Computed values

## Zr2IrPtGeAs (space group #11)
r2SCAN+D4 results
magnetic moment: 0.00 μB/formula unit